crystal, space group, theory, result
Rb3Ca2PaSe6, C2/m, r²SCAN+rVV10, electron DOS mass m_de 24 m0; electron effective density of states (Nc) at 300 K 2.9e+21 per cm³; energy of the next conduction band above the lowest one 0.16 eV; m_h 3.8 m0; DOS effective mass m*_DOS (holes) 7.1 m0; VB effective density of states at 300 K 4.7e+20 per cm³
ThPo2Cl2, C2/m, r²SCAN+rVV10, size of the Cl NMR quadrupolar coupling C_Q 9.19 MHz; highest ν_NQR(Cl) 4.96 MHz
C8H6O5Pb, P21/c, r²SCAN+rVV10, cell volume per atom 10.2 Å3/atom
Rh2S2IBr, Cm, r²SCAN+rVV10 shifted to the HSE06 gap, zero-frequency electronic refractive index 3.17; high-frequency dielectric constant 10.1; 589 nm refractive index 4.16; birefringence in the long-wavelength limit 0.610; birefringence at a wavelength of 589 nm 1.093; threshold energy for direct absorption of 1 per micrometer 1.78 eV